Calculated properties

r²SCAN gives Cl as an interstitial at the interface of TiN(111) on 4H-SiC(0001) (3.05×10¹⁴ per cm²) (remark: a lone dopant may differ; an idealized interface; this method failed its lab check on Si and Ge) a shift of the electron barrier (doped less clean) of -1.06 eV.